With r²SCAN, we obtain for TlCuZrSeS<sub>2</sub> (Cmcm, #63) a valence-band separation E<sub>v1</sub> − E<sub>v2</sub> of 0.33 eV.
Calculations on CsNa5Sb2 (Immm) with r2SCAN+rVV10 yield a valence-band separation E<sub>v1</sub> − E<sub>v2</sub> of 0.00 eV.
Calculations on C12H20F2GeN2O2 (C2/c) with r2SCAN+rVV10 yield a valence-band separation E<sub>v1</sub> − E<sub>v2</sub> of 0.00 eV.
Calculations on Ag2BiAlSe4 (Pmn21) with r2SCAN+rVV10 yield a valence-band separation E<sub>v1</sub> − E<sub>v2</sub> of 0.00 eV.
Calculations on diyttrium tritelluride (Y<sub>2</sub>Te<sub>3</sub>) (R-3, #148) with r2SCAN+rVV10 yield a valence-band separation E<sub>v1</sub> − E<sub>v2</sub> of 0.00 eV.
With r²SCAN, we obtain for strontium indium tin oxide (SrIn<sub>2</sub>SnO<sub>6</sub>) (R-3, #148) a valence-band separation E<sub>v1</sub> − E<sub>v2</sub> of 0.00 eV.
Calculations on barium niobium oxide (Ba<sub>5</sub>Nb<sub>2</sub>O<sub>10</sub>) (Cmc2<sub>1</sub>, #36) with r²SCAN yield a valence-band separation E<sub>v1</sub> − E<sub>v2</sub> of 0.00 eV.
With r²SCAN, we obtain for CaCF (C2/m, #12) a valence-band separation E<sub>v1</sub> − E<sub>v2</sub> of 0.96 eV.
With r2SCAN+rVV10, we obtain for rubidium dysprosium actinium selenide (Rb<sub>2</sub>DyAcSe<sub>4</sub>) (P2/m, #10) a valence-band separation E<sub>v1</sub> − E<sub>v2</sub> of 0.00 eV.
With r²SCAN, we obtain for barium calcium vanadium oxide (BaCaV<sub>2</sub>O<sub>7</sub>) (Pnma, #62) a valence-band separation E<sub>v1</sub> − E<sub>v2</sub> of 0.00 eV.
With r²SCAN, we obtain for Dy3S2Cl5 (Pnma) a valence-band separation E<sub>v1</sub> − E<sub>v2</sub> of 0.00 eV.
With r²SCAN, we obtain for La<sub>3</sub>Ta<sub>2</sub>N<sub>5</sub>Se<sub>2</sub> (I4/mmm, #139) a valence-band separation E<sub>v1</sub> − E<sub>v2</sub> of 0.00 eV.
Calculations on Rb2TeF6 (I4/m) with r²SCAN yield a valence-band separation E<sub>v1</sub> − E<sub>v2</sub> of 2.92 eV.
Calculations on BaSr2CaS4 (P2/m) with r2SCAN+rVV10 yield a valence-band separation E<sub>v1</sub> − E<sub>v2</sub> of 0.00 eV.
Calculations on rubidium erbium actinium selenide (Rb<sub>3</sub>ErAc<sub>2</sub>Se<sub>6</sub>) (C2/m, #12) with r2SCAN+rVV10 yield a valence-band separation E<sub>v1</sub> − E<sub>v2</sub> of 0.00 eV.
Calculations on Nd<sub>7</sub>S<sub>6</sub>Cl<sub>9</sub> (P2/c, #13) with r2SCAN+rVV10 yield a valence-band separation E<sub>v1</sub> − E<sub>v2</sub> of 0.12 eV.
With r²SCAN, we obtain for MgHfIrAl intermetallic (F-43m, #216) a valence-band separation E<sub>v1</sub> − E<sub>v2</sub> of 0.00 eV.
Calculations on Sr<sub>6</sub>Bi<sub>2</sub>SbN (P2<sub>1</sub>/c, #14) with r2SCAN+rVV10 yield a valence-band separation E<sub>v1</sub> − E<sub>v2</sub> of 0.00 eV.
With r²SCAN, we obtain for thorium protactinium oxide (ThPa<sub>2</sub>O<sub>7</sub>) (R-3m, #166) a valence-band separation E<sub>v1</sub> − E<sub>v2</sub> of 0.32 eV.
Calculations on cesium lithium thallium bromide (Cs<sub>2</sub>LiTlBr<sub>6</sub>) (Fm-3m, #225) with r2SCAN+rVV10 yield a valence-band separation E<sub>v1</sub> − E<sub>v2</sub> of 0.00 eV.
Calculations on Rb(H<sub>2</sub>SO<sub>4</sub>)(HSO<sub>4</sub>) (P2<sub>1</sub>/c, #14) with r²SCAN yield a valence-band separation E<sub>v1</sub> − E<sub>v2</sub> of 0.00 eV.
With r²SCAN, we obtain for Rb<sub>2</sub>Ti(IO<sub>3</sub>)<sub>6</sub> (R-3, #148) a valence-band separation E<sub>v1</sub> − E<sub>v2</sub> of 0.13 eV.
Calculations on barium neodymium titanium oxide (BaNd<sub>2</sub>Ti<sub>3</sub>O<sub>10</sub>) (Cmcm, #63) with r²SCAN yield a valence-band separation E<sub>v1</sub> − E<sub>v2</sub> of 0.04 eV.
Calculations on rubidium hydrogen sulphate (RbHSO<sub>4</sub>) (Pc, #7) with r²SCAN yield a valence-band separation E<sub>v1</sub> − E<sub>v2</sub> of 0.00 eV.
With r2SCAN+rVV10, we obtain for Rb2SnBr2Cl2 (I4/mmm) a valence-band separation E<sub>v1</sub> − E<sub>v2</sub> of 2.44 eV.
Calculations on C<sub>19</sub>H<sub>13</sub>NO (P-1, #2) with r2SCAN+rVV10 yield a valence-band separation E<sub>v1</sub> − E<sub>v2</sub> of 0.11 eV.
With r²SCAN, we obtain for Er(OH)3 (P63/m) a valence-band separation E<sub>v1</sub> − E<sub>v2</sub> of 0.68 eV.
With r²SCAN, we obtain for KGeH3 (P21/m) a valence-band separation E<sub>v1</sub> − E<sub>v2</sub> of 0.76 eV.
Calculations on Li2V2O3(PO4)2 (P21212) with r²SCAN yield a valence-band separation E<sub>v1</sub> − E<sub>v2</sub> of 0.00 eV.
Calculations on aluminum tin oxide (AlSnO<sub>3</sub>) (P-31m, #162) with r²SCAN yield a valence-band separation E<sub>v1</sub> − E<sub>v2</sub> of 0.53 eV.
With r2SCAN+rVV10, we obtain for Rb<sub>2</sub>SnI<sub>2</sub>Cl<sub>2</sub> (I4/mmm, #139) a valence-band separation E<sub>v1</sub> − E<sub>v2</sub> of 1.80 eV.
With r2SCAN+rVV10, we obtain for CsRb2KCl4 (P2/m) a valence-band separation E<sub>v1</sub> − E<sub>v2</sub> of 0.00 eV.